Computed values

tetragonal Cs4BiSbCl12 (space group I41/amd)
functional: r²SCAN+rVV10
isochoric molar heat capacity at 50 K: 214 J/(mol K)
isochoric molar heat capacity at 100 K: 333 J/(mol K)
isochoric molar heat capacity at 200 K: 409 J/(mol K)
isochoric molar heat capacity at 298 K: 430 J/(mol K)
isochoric molar heat capacity at 600 K: 445 J/(mol K)
isochoric molar heat capacity at 1000 K: 446 J/(mol K)

cubic Ni6PtSb (space group Fm-3m)
functional: r²SCAN
energy above the convex hull: 44 meV per atom
atomization energy per atom: 4.60 eV atom⁻¹
density of states at the Fermi energy: 0.80 per eV per atom
bare Sommerfeld coefficient: 14.96 mJ/(mol K²)
ρ: 11.31 g/cm3
ΔHf (incl. SOC): -0.075 eV atom⁻¹